When Hf(0001) on Ti2N(101) (anti-rutile structure) is calculated with r2SCAN+rVV10, the ideal work of separation is 3.95 J/m2, the work of adhesion (capped at twice the metal surface energy) is 3.95 J/m2 and the interfacial distance is 1.65 Å. When Ga2In2As3Sb in Fmm2, orthorhombic is calculated with SevenNet-0 (machine-learned potential), the E_f is -0.23 eV atom⁻¹. We ran r2SCAN+rVV10 on Nb3Al2C(110) on top of AlInP2(100) [zincblende (110)] (remark: this method failed a lab check: work of separation) and found that its ideal work of separation is 1.97 J/m2. When Zr4SeS3 in I4mm, tetragonal is calculated with DFT (PBEsol), the E_f is -1.51 eV atom⁻¹. When Cu2CdGeSe4(001) on top of BiS2(10-1) is calculated with r2SCAN+rVV10, the shortest film–substrate distance is 2.20 Å. When a neutral indium monovacancy (V_In) in In3Au3Ba in Pmmn, orthorhombic (lattice site 4e, (x, y, z) = (0.25, 0.06, 0.61), at the In-rich chemical potential) is calculated with r2SCAN meta-GGA, the formation energy without structural relaxation is 1.58 eV. When defect chalcopyrite Ga2HgSe4 is calculated with r2SCAN0, the calculated VBM–CBM gap is 2.79 eV. As measured, it has a band gap of 1.95 eV (300 K, unpolarized, optical absorption). We ran r2SCAN meta-GGA on CuPdMn2N in P4/mmm, tetragonal and found that its minimum copper–nitrogen bond distance d_min is 1.93 Å, its minimum manganese–nitrogen bond distance d_min is 1.99 Å and its minimum manganese–palladium bond distance d_min is 2.77 Å. We ran r2SCAN meta-GGA on a neutral cadmium monovacancy (V_Cd) in CdCa2As2 in Cmc21, orthorhombic and found that its change in total cell magnetization due to one vacancy is 0.00 Bohr magnetons. When the (110) surface of NiRuTi2Sb2 in I-42d, tetragonal (4.2 Å thick film) is calculated with r2SCAN meta-GGA, the surface formation energy is 1.60 J/m2. We ran r2SCAN+rVV10 on Cs4La3CeS8 in R-3m and found that its splitting between the top valence band and the next same-spin band is 1.99 eV and its energy offset to the valence-band maximum of the other spin channel is 2.00 eV. When a strontium monovacancy (V_Sr) in Al2Sr5Sb6 in Pnma, orthorhombic (8d (0.17, 0.02, 0.46), at the defect's most favourable chemical potentials) is calculated with r2SCAN+rVV10 with HSE06 band edges (remark: further charges may be stable), the defect formation energy ΔHD,q (q = -2, EF = EV) is 2.12 eV. When ZrPdGe in Pnma is calculated with r2SCAN meta-GGA, the magnetic moment is 0.00 Bohr magnetons per atom. We ran r2SCAN meta-GGA on SrCaIr2N2 in P-4m2 and found that its incompressibility is 123 GPa. We ran r2SCAN meta-GGA on Ni4Y2GeSb3 in P-4m2, tetragonal and found that its minimum nickel–germanium bond distance d_min is 2.45 Å, its minimum nickel–antimony bond distance d_min is 2.45 Å and its minimum yttrium–antimony bond distance d_min is 3.24 Å. When W5Ti2 in R-3m, rhombohedral is calculated with r2SCAN meta-GGA, the main component Vzz of the EFG tensor at Ti is 0.95 ×10²¹ V/m², the Ti quadrupolar asymmetry parameter ηQ is 0.00, the Ti quadrupolar coupling magnitude is 5.69 MHz and the highest NQR transition frequency for Ti is 1.22 MHz. We ran r2SCAN+rVV10 on chalcopyrite InAgTe2 and found that its average phonon frequency of the Ag atoms is 79 cm⁻¹, its average phonon frequency of the In atoms is 115 cm⁻¹ and its average phonon frequency of the Te atoms is 108 cm⁻¹. When amorphous Co74B19P7 is calculated with r2SCAN meta-GGA (remark: a learned potential made the glass), the mass density is 8.09 g cm⁻³. We ran r2SCAN meta-GGA on Nb4AlC2As in P-6m2 and found that its 4s orbital population per As atom (occupied states) is 1.5, its occupied As 4s band center relative to the Fermi level is -12.02 eV, its 4p orbital population per As atom (occupied states) is 3.5 and its occupied As 4p band center relative to the Fermi level is -4.15 eV. When InRhPtHf in F-43m, cubic is calculated with SevenNet-0 (machine-learned potential), the wavenumber of the lowest-lying optical phonon at the Brillouin zone centre (negative if imaginary) is 54.26 cm⁻¹. We ran DFT (PBEsol) on NiGaLa2B2N2 in P-4m2, tetragonal and found that its E_f is -0.97 eV atom⁻¹. When AuCu3Y4 in Pmm2, orthorhombic is calculated with r2SCAN meta-GGA, the lightness (L*) is 81, the redness (a*) is 1, the CIELAB b* is 13 and the C* is 13. We ran r2SCAN meta-GGA on Pd12TiHf3 in P4/mmm, tetragonal and found that its 5d orbital population per Hf atom (occupied states) is 2.7, its occupied Hf 5d band center relative to the Fermi level is -4.08 eV, its 3d orbital population per Ti atom (occupied states) is 2.6, its occupied Ti 3d band center relative to the Fermi level is -2.96 eV, its 4d orbital population per Pd atom (occupied states) is 9.3 and its occupied Pd 4d band center relative to the Fermi level is -4.02 eV. When Mg on Ga's site in CuMg2GaSe4 in I-42m (in the growth that favours it most) is calculated with r2SCAN with HSE06 band edges (remark: further charges may be stable), the formation energy with the Fermi level at midgap is 0.25 eV. When CaCrB3O7 in Cmme is calculated with r2SCAN+U, the elastic shear modulus is 124 GPa, the Young's modulus (Y) is 307 GPa, the Poisson ratio is 0.24, the ρ is 3.73 g cm⁻³, the K is 192 GPa and the AU is 0.23. When Ni6La12O25 in C222, orthorhombic is calculated with r2SCAN+U, the D(EF) is 0.058 per eV per atom. We ran r2SCAN meta-GGA on BiGa4Ag in C2/m, monoclinic and found that its main component Vzz of the EFG tensor at Ag is -3.86 ×10²¹ V/m², its Ag quadrupolar asymmetry parameter ηQ is 0.18, its main component Vzz of the EFG tensor at Bi is -21.3 ×10²¹ V/m², its Bi quadrupolar asymmetry parameter ηQ is 0.48, its Bi quadrupolar coupling magnitude is 218 MHz and its highest NQR transition frequency for Bi is 35.6 MHz. We ran HSE06 hybrid DFT on the (001) surface of CrCu2S4 in P-42m, tetragonal (top layer 2 S, then Cu2Cr, from the bulk band edges) and found that its surface electron affinity χ is 4.85 eV. We ran r2SCAN meta-GGA on Sn6Mn6Nd in Immm, orthorhombic (remark: 4f levels left out) and found that its density of states at the Fermi level with spin-orbit coupling is 0.60 per eV per atom. We ran r2SCAN meta-GGA on beta-TaON in P21/c and found that its wavenumber shift per unit pressure of the highest-lying mode is 3.7 cm-1/GPa, its Grüneisen constant of the highest-frequency vibration is 1.28, its minimum Grüneisen coefficient of vibrational modes with wavenumbers of at least 50 cm-1 is -1.52 and its K is 291 GPa. We ran r2SCAN meta-GGA on InRu5Y2B2 in P4/mbm, tetragonal and found that its lightness (L*) is 70, its redness (a*) is 10, its CIELAB b* is -2 and its C* is 10. We ran HSE06 hybrid DFT on InAlGa2As4 in I-4 and found that its calculated VBM–CBM gap is 1.39 eV.